crystal, space group, case, theory, calculated band gap [eV], experiment
Y2Ni4RuGe3, P-4m2, -, HSE, 0.00, -
Cu₂SiTe₃, Imm2, -, GGA-PBEsol, 0.00, -
Cl₂Co₃O₁₀Se₄, C2/m, -, HSE, 4.24, -
CaLaSb₄, Cmmm, -, r²SCAN+rVV10, 0.00, -
AlBaGa₂Ge, Imm2, -, r²SCAN, 0.00, -
Rh2O3(II)-type In₂O₃, -, "+1.5% [010] uniaxial strain, lateral dimensions fixed", GW (G0W0@PBE), 1.71, "unstrained In2O3 (Ia-3): band gap = 2.6 eV (298 K, indirect)"
AgCuSe, Cm, -, HSE, 0.97, -
Mg₂NiY, Cmcm, "(010) facet, 9.9 Å thick layer", GGA-PBEsol, 0.00, -